First-principles data

PBE+U run on Fe2O6RbTa (space group Imm2, #44) finished: volume of the unit cell (Z = 2) = 300.4 Å³
LDA run on As2BaLaNi2 (space group P-3m1, #164) finished: volume of the unit cell = 126.0 Å³, number of atoms in the cell = 6, volume per atom = 20.99 Å³